Calculated properties

Within r2SCAN+rVV10, MnFeTe4 [No. 10] is found to have a calculated band gap with SOC of 0.00 eV.
Within r2SCAN, BaGaSn2 [No. 11] is found to have a calculated band gap with SOC of 0.00 eV.